Calculations on Be on Ga's site next to C on O's site in β-Ga2O3 (space group C2/m) with HSE06 (remark: Be_Ga–C_O(+5) has rearranged away from the named sites; Be_Ga–C_O(+5) may not be converged; shallow levels aren't counted) yield a highest stable q of 5 e.
Calculations on a F–F defect pair (F_i–F_O) in bixbyite indium oxide with HSE06 (remark: shallow levels aren't counted) yield a highest stable q of 1 e and a minimum stable defect charge q of 0 e.
With HSE06, we obtain for a H–Mg defect pair (H_i–Mg_Cu) in cuprite (cuprous oxide) (remark: the host may rearrange around Mg_Cu–H_i(+1); shallow levels aren't counted) a highest stable q of 1 e.
Calculations on Hf on Y's site next to a vacancy of O in cubic Y2O3 (space group Ia-3) with HSE06 (remark: shallow levels aren't counted) yield a highest stable q of 3 e and a minimum stable defect charge q of -2 e.